Simulation summary

- NiSi₂–Si (110) interface, with interfacial Ca: r²SCAN with HSE06 band edges (remark: this method failed its lab check) φBn 0.32 eV, φBp 0.80 eV
- Co₂FeGa (110)/Mg₂GeO₄ (110) stack: r²SCAN+rVV10 with HSE06 band edges (remark: this method failed a lab check: a barrier's change between two metals on one substrate) φBn 1.87 eV, φBp 3.38 eV